[AM05] Pd5ZnAs in P4/mmm: unit cell volume (Z = 1) = 105.1 Å³